According to r2SCAN+U, Li2 O3 V1 (C2/m) has a mean atomic volume of 8.6 Å3/atom.

When CaMgC2O6 (R-3) is measured, the transverse speed of sound is 4.16 km/s (dolomite) and the Debye temperature is 602.5 K (single crystal, 298 K, from elastic constants, Hill average from single-crystal elastic constants, ultrasonic pulse). According to PET-OMAD-S (machine-learned potential), dolomite CaMgC2O6 has a transverse elastic wave velocity in the polycrystal of 3.925 km/s and a θ_D from elastic constants of 593.3 K.

According to PBE, Ba1 Cu2 Mg2 (I4/mmm) has a shear modulus G of 15 GPa and an elastic modulus (E) of 40 GPa.

According to r2SCAN, CePd6Bi (P4/mmm) has a mass density of 11.76 g/cm³, an energy relative to the most stable decomposition products of 15 meV/atom, a cohesive energy of 4.38 eV/atom and a total DOS at the Fermi energy of 0.48 per eV per atom.